DFT results

r²SCAN run on Ti3PtO [Cmcm] finished: unit cell volume (20 atoms) = 273.4 Å³
PET-OMat-S (machine-learned potential) run on alabandite (manganese(II) sulfide) (remark: not the ground state) finished: unit cell volume = 122.9 Å³, number of formula units Z = 4, volume per atom = 15.37 Å³
r2SCANh run on Zn(N3)2 [C2] finished: unit cell volume (Z = 4) = 395.4 Å³
PET-OMAD-S (machine-learned potential) run on wurtzite magnesium telluride [P6₃mc] finished: unit cell volume = 133.4 Å³, number of formula units Z = 2
r2SCAN+rVV10 run on Cs₂SbBrCl₆ [Fm3̄m] finished: unit cell volume = 1349 Å³, number of formula units Z = 4
PBEsol run on Cu2ZnO4 [I41/amd] finished: unit cell volume = 304.9 Å³, number of formula units Z = 4
r²SCAN run on AlBP₂ [P3m1] finished: unit cell volume (Z = 1) = 63.83 Å³
PET-OMat-S (machine-learned potential) run on Fe₃Pd₃Mn₂ [Pmmm] (remark: not the ground state) finished: unit cell volume = 112.2 Å³, number of atoms in the cell = 8, volume per atom = 14.02 Å³